Calculated properties

Within r²SCAN, the 155Gd Mössbauer spectrum of GdWB4 (space group Pbam) is found to have a gadolinium isomer shift δ$_{IS}$ (rel. to source in SmPd$_{3}$ matrix) of 0.53 mm/s, a signed quadrupole coupling constant (QCC) of Gd of -3.57 mm/s, an electric field gradient V$_{zz}$ at Gd of -8.12 ×10²¹ V/m² and a Gd quadrupolar asymmetry parameter η$_{Q}$ of 0.59.

155Gd Mössbauer spectroscopy of tetragonal GdBi$_{2}$O$_{4}$F (space group P4/mmm) was studied in r²SCAN, where its gadolinium isomer shift δ$_{IS}$ (rel. to source in SmPd$_{3}$ matrix) equals 0.51 mm/s, its signed quadrupole coupling constant (QCC) of Gd equals -4.40 mm/s, its electric field gradient V$_{zz}$ at Gd equals -9.99 ×10²¹ V/m² and its Gd quadrupolar asymmetry parameter η$_{Q}$ equals 0.00.

The 155Gd Mössbauer spectrum of GdCoSi (space group P4/nmm) was studied in r²SCAN, where its gadolinium isomer shift δ$_{IS}$ (rel. to source in SmPd$_{3}$ matrix) equals 0.37 mm/s, its signed quadrupole coupling constant (QCC) of Gd equals 0.85 mm/s, its electric field gradient V$_{zz}$ at Gd equals 1.93 ×10²¹ V/m² and its Gd quadrupolar asymmetry parameter η$_{Q}$ equals 0.00.

155Gd Mössbauer spectroscopy of orthorhombic GdThPd$_{2}$ (space group Amm2) was studied in r²SCAN, where its gadolinium isomer shift δ$_{IS}$ (rel. to source in SmPd$_{3}$ matrix) equals 0.13 mm/s, its signed quadrupole coupling constant (QCC) of Gd equals -1.70 mm/s, its electric field gradient V$_{zz}$ at Gd equals -3.85 ×10²¹ V/m² and its Gd quadrupolar asymmetry parameter η$_{Q}$ equals 0.07.